r2SCAN run on Cu2CdSnSSe3 [Cm] (remark: doubtful: the gap is so narrow that the bands may be crossed or inverted) finished: calculated bandgap = 0.07 eV